Formula	Space group	Case	Method	Result
Na2Ni(SeO4)2·2H2O	P-1	(01-2) surface, ending in H over H, 2 O and Na	r2SCAN+U	Ni magnetic moment (topmost sites, within atomic spheres) 1.72 μ_B
SrMnO3	C2221	(010) surface, ending in half a plane of Sr2O2 over 2 O	r2SCAN+U	Mn magnetic moment (topmost sites, within atomic spheres) 2.43 μ_B
MnTi2O4	I41/a	(110) surface, ending in half a plane of Mn over O	r2SCAN+U	Mn magnetic moment (topmost sites, within atomic spheres) 4.17 μ_B
K$_{2}$NaFeO$_{3}$(001) surface	Cmme	top layer a half-occupied layer of Na, then K	r2SCAN+U	Fe magnetic moment (topmost sites, within atomic spheres) 3.64 μ_B
Al$_{2}$IrO$_{6}$(100) surface	P4$_{2}$/mnm	top layer O (out of 3 O), then 2 O (out of 3 O) and Al$_{2}$Ir	r²SCAN	Ir magnetic moment (topmost sites, within atomic spheres) 0.00 μ_B